First-principles data

| compound | symmetry | theory | remark | total spin moment [μB per formula unit] |
|---|---|---|---|---|
| OsTc7N4 | R3m | DFT (r2SCAN) | - | 0.00 |
| Hf3Fe5P4 | Pm | DFT (r2SCAN) | - | 0.00 |
| Fe2In3 | P-3m1 | DFT (r2SCAN) | another spin order may be lower | 4.84 |
| Hg2PCl2 | C2/m | DFT (r2SCAN) | - | 0.00 |
| Li2MnN2 | Ibam | r2SCANh | - | 0.00 |
| CsLiO | Cmce | r2SCAN+rVV10 | - | 0.00 |
| Mn2PCl | R3m | DFT (r2SCAN) | - | 0.00 |
| CsSiTe3 | Cc | DFT (r2SCAN) | - | 0.00 |
| CdCo3O4 | Pm-3m | WC | not the ground state | 8.79 |
| BeGeTeO6 | P42nm | DFT (r2SCAN) | - | 0.00 |
| ErIr2Si2 | P4/nmm | DFT (PBE) | 4f moments left out | 0.00 |
| Y4AgGa3 | C2/m | DFT (r2SCAN) | the magnetic order is undecided | 0.52 |
| CaPbCl4 | C2/m | r2SCAN+rVV10 | - | 0.00 |
| PrFe2GeC | Cmcm | DFT (r2SCAN) | 4f moments left out | 0.00 |
| Ag2NiSi2O6 | Fdd2 | PBE+U | another spin order may be lower | 2.00 |
| KBr3 | Pnma | r2SCAN+rVV10 | - | 0.00 |
| Sn2HfRuO6 | C2/m | DFT (PBE) | another spin order may be lower | 2.00 |
| HfVSe4 | P-3m1 | DFT-LDA | another spin order may be lower | 0.96 |
| Mo3N2 | R-3m | DFT (PBEsol) | - | 0.00 |
| RbTaW2Se6 | P63/mcm | r2SCAN+rVV10 | - | 0.00 |
| Ta5N3 | C2/c | DFT (r2SCAN) | - | 0.00 |
| Mn2P2S7 | C2 | DFT (r2SCAN) | - | 0.00 |
| Ba2IrTaSe6 | P-3m1 | r2SCAN+rVV10 | - | 0.00 |
| CrFeSb2 | P-3m1 | DFT (PBE) | another spin order may be lower | 2.55 |
| CsHgBi | P-6m2 | r2SCAN+rVV10 | - | 0.00 |
| BaLaHOF2 | P4/nmm | r2SCAN+rVV10 | - | 0.00 |
| AgAuF4 | I4/mcm | DFT (r2SCAN) | - | 0.00 |
| Rh4Co | C2/m | SOGGA | another spin order may be lower | 2.21 |
| SmNiO2(OH) | Pmc21 | r2SCAN+U | 4f moments left out | 0.00 |
| half-Heusler LiInSn | - | r2SCAN+rVV10 | - | 0.00 |
| Fe6CoNi3 | P4mm | DFT (r2SCAN) | another spin order may be lower | 19.86 |
| LaNiSi2 | Cmcm | revTPSS | - | 0.00 |